Calculated properties

alpha-LiAlO2 (R-3m); BSE on r²SCAN; linear dichroism of the Li K edge 13.700 Mb; depth of the Li K edge's first peak under the conduction band by the Bethe-Salpeter equation 0.6 eV